Computed values

crystal, symmetry, case, theory, result, expt.
LaNbN2S, P4mm, "gap: HSE06, wavelength: 589, thickness: 500", "an independent-particle absorption spectrum (PBE, shifted to HSE06's gap)", calculated offset of the absorption edge above Eg 0.32 eV; polarization-dependent absorption edge shift 0.83 eV, -
SeO2, P42/mbc, "gap: HSE06, wavelength: 589, thickness: 500", "an independent-particle absorption spectrum (r2SCAN+rVV10, shifted to HSE06's gap)", calculated offset of the absorption edge above Eg 0.28 eV; real part of the complex refractive index at 589 nm 2.03; double refraction for 589 nm light 0.104, "refractive index 1.76 (at 589 nm), size of the birefringence 0.03 (at 589 nm)"
B2S3, #1, "gap: G0W0, wavelength: 589, thickness: 500", "an independent-particle absorption spectrum (r2SCAN, shifted to G0W0's gap)", calculated offset of the absorption edge above Eg 0.03 eV; real part of the complex refractive index at 589 nm 2.11; double refraction for 589 nm light 0.606, -
KNH2, #11, "gap: G0W0, wavelength: 589, thickness: 500", "an independent-particle absorption spectrum (r2SCAN, shifted to G0W0's gap)", calculated offset of the absorption edge above Eg 0.01 eV; real part of the complex refractive index at 589 nm 1.54; double refraction for 589 nm light 0.069, -
TiP2S6, Fdd2, "gap: G0W0, wavelength: 589, thickness: 500", "an independent-particle absorption spectrum (r2SCAN, shifted to G0W0's gap)", calculated offset of the absorption edge above Eg 0.02 eV; real part of the complex refractive index at 589 nm 2.61; double refraction for 589 nm light 0.420, -
Al3AsSeS2, Pm, "gap: HSE06, wavelength: 589, thickness: 500", "an independent-particle absorption spectrum (r2SCAN, shifted to HSE06's gap)", calculated offset of the absorption edge above Eg 1.41 eV; real part of the complex refractive index at 589 nm 2.50; double refraction for 589 nm light 0.096, -
rhombohedral perovskite LaGaO3, -, "gap: HSE06, wavelength: 589, thickness: 500", "an independent-particle absorption spectrum (r2SCAN, shifted to HSE06's gap)", calculated offset of the absorption edge above Eg 0.19 eV; real part of the complex refractive index at 589 nm 2.10; double refraction for 589 nm light 0.048, -
AcCl3, #176, "gap: HSE06, wavelength: 589, thickness: 500", "an independent-particle absorption spectrum (r2SCAN, shifted to HSE06's gap)", calculated offset of the absorption edge above Eg 0.49 eV; polarization-dependent absorption edge shift 0.18 eV; optical absorption coefficient α at 589 nm 0.00 per μm; theoretical maximum solar cell efficiency for a film 500 nm thick 0.0 %; real part of the complex refractive index at 589 nm 1.84; double refraction for 589 nm light 0.032, -
BaMg2Mo3O12, #167, "gap: HSE06, wavelength: 325, thickness: 500", "an independent-particle absorption spectrum (r2SCAN+U, shifted to HSE06's gap)", calculated offset of the absorption edge above Eg 0.13 eV; real part of the complex refractive index at 325 nm 1.96; double refraction for 325 nm light 0.023, -
Na7Sn2I11, #12, "gap: HSE06, wavelength: 589, thickness: 500", "an independent-particle absorption spectrum (r2SCAN, shifted to HSE06's gap)", calculated offset of the absorption edge above Eg 0.00 eV; real part of the complex refractive index at 589 nm 2.56; double refraction for 589 nm light 1.088, -
Rb2CdZnP2, #25, "gap: HSE06, wavelength: 589, thickness: 500", "an independent-particle absorption spectrum (r2SCAN, shifted to HSE06's gap)", calculated offset of the absorption edge above Eg 0.14 eV; polarization-dependent absorption edge shift 1.53 eV; optical absorption coefficient α at 589 nm 8.90 per μm; theoretical maximum solar cell efficiency for a film 500 nm thick 27.8 %, -
LuAcS3, Pnma, "gap: HSE06, wavelength: 589, thickness: 500", "an independent-particle absorption spectrum (PBEsol, shifted to HSE06's gap)", calculated offset of the absorption edge above Eg 1.43 eV; real part of the complex refractive index at 589 nm 2.87; double refraction for 589 nm light 0.043, -
KCuThTeS2, #63, "gap: HSE06, wavelength: 589, thickness: 500", "an independent-particle absorption spectrum (r2SCAN, shifted to HSE06's gap)", calculated offset of the absorption edge above Eg 0.82 eV; polarization-dependent absorption edge shift 0.08 eV; optical absorption coefficient α at 589 nm 0.00 per μm; theoretical maximum solar cell efficiency for a film 500 nm thick 4.4 %; real part of the complex refractive index at 589 nm 2.59; double refraction for 589 nm light 0.425, -
La2YMn3P3O3, Pmmn, "gap: own, wavelength: 589, thickness: 500", r²SCAN, calculated offset of the absorption edge above Eg 0.34 eV; calculated Kane energy at the minimum direct band gap 0.32 eV; real part of the complex refractive index at 589 nm 3.42; double refraction for 589 nm light 0.938, -
KTe, #194, "gap: HSE06, wavelength: 589, thickness: 500", "an independent-particle absorption spectrum (PBE, shifted to HSE06's gap)", calculated offset of the absorption edge above Eg 0.02 eV; polarization-dependent absorption edge shift 0.36 eV; optical absorption coefficient α at 589 nm 4.48 per μm; theoretical maximum solar cell efficiency for a film 500 nm thick 31.4 %, -
Na2HfF6, #162, "gap: HSE06, wavelength: 589, thickness: 500", "an independent-particle absorption spectrum (r2SCAN, shifted to HSE06's gap)", calculated offset of the absorption edge above Eg 0.10 eV; polarization-dependent absorption edge shift 0.16 eV, -